film of Pt(111) on lithium metasilicate-structured Li2SiO3(100)
functional: r2SCAN+rVV10
remark: this method failed a lab check: a work of adhesion's change between two substrates
interfacial work of separation: 0.590 J/m^2
W_ad (capped at 2γ_metal): 0.595 J/m^2
wetting angle: 136 °

Ca2AsI(10-14)/BaAgSb(11-20)
functional: r2SCAN+rVV10
interfacial work of separation: 0.76 J/m^2
shortest film–substrate distance: 2.58 Å
interface dipole barrier: -0.16 eV